formula; space group; system; functional; minimum of the magnetic-ion character at the VBM and at the CBM (DMFT, 0 if gapless or if the gap is set by a wide band) [%]; electronic heat capacity coefficient by DMFT [mJ/(mol K²)]
TiZrC; No. 59; double counting: fixed, bands: r2scan, kelvin: 600; r2SCAN+DMFT at 600 K with a fixed double counting; 0.00; 1.86
Ti3HfC2; No. 164; -; PBEsol+DMFT at 600 K with a fixed double counting; 0.00; 10.56